First-principles data

With r²SCAN, we obtain for the (001) facet of Sr2Mg3Cu2 (space group C2/m) (half a layer of Mg termination above Cu) a WF of 3.0 eV.
Calculations on TlCuTeSe3 (space group Cmcm) with HSE yield a calculated Eg^SOC of 0.00 eV.